Computed values

Within HLE16, a F<sub>6</sub>RaSr<sub>2</sub>(100) slab (#139) (6.3 Å film) is found to have a surface ionization energy of 7.75 eV.

a C<sub>6</sub>H<sub>8</sub>Li<sub>2</sub>O<sub>4</sub>(001) slab (#2) (top layer H, then H and 2 H, from the bulk band edges) was studied in HSE06, where its surface ionization energy equals 6.86 eV.

Within r2SCAN, the (101) surface of Gd3RuO7 (Cmcm) (ending in half a plane of O over O and O, from the bulk band edges) is found to have a surface ionization energy of 5.98 eV.

Within r2SCAN+D3(BJ)-ATM, a freestanding sheet of SSeZr (#31) (3 layers) (remark: doubtful) is found to have a surface ionization energy of 6.19 eV.

a manganese ferrocyanide(10-10) slab (#162) (top layer 2 N, then Mn, from the bulk band edges) was studied in HSE06, where its surface ionization energy equals 6.94 eV.

a Ba<sub>2</sub>O<sub>16</sub>Zr<sub>7</sub>(11-23) slab (#148) (top layer 2 O, then 3 O, from the bulk band edges) was studied in r2SCAN, where its surface ionization energy equals 6.49 eV.

Within r2SCAN+rVV10, a Cd<sub>2</sub>HgS<sub>3</sub>(100) slab (#36) (top layer HgS, then CdS, from the bulk band edges) is found to have a surface ionization energy of 5.58 eV.

Within HISS+SOC, a Br<sub>5</sub>ClCs<sub>2</sub>Ti(100) slab (#107) (14.9 Å film) is found to have a surface ionization energy of 7.52 eV.

Within PBEsol, a F<sub>6</sub>LiRbRu(11-20) slab (#149) (10.6 Å film) is found to have a surface ionization energy of 5.95 eV.

Within r2SCAN, an aluminum monoxycarbide(110) slab (#122) is found to have a surface ionization energy of 5.12 eV.

Within PBEsol+D3, the (001) surface of Ca2LaSbO6 (P21/c) (16.5 Å film) (remark: doubtful: the cells may differ in a second way, such as a distortion that only some of them made, so their differences needn't come from the stated change) is found to have a surface ionization energy of 4.14 eV.

The (001) surface of Ba3V2O7 (I4/mmm) (ending in BaO over VO2, from the bulk band edges) was studied in r2SCAN+U (remark: The ionisation energy lies outside the usual range, so it may be wrong), where its surface ionization energy equals 1.68 eV.

Within HSE06, a BaClO<sub>3</sub>V(100) slab (#62) (top layer Ba, then O, from the bulk band edges) is found to have a surface ionization energy of 6.12 eV.

A freestanding sheet of SSb<sub>2</sub>Te<sub>2</sub> (#166) (2 layers) was studied in HISS, where its surface ionization energy equals 5.20 eV.

Within PBEsol, the (11-20) surface of InSbSnS (R3m) (4.8 Å film) is found to have a surface ionization energy of 5.00 eV.

Within r2SCAN, an AlAsGaN(110) slab (#17) (3.6 Å film) is found to have a surface ionization energy of 5.75 eV.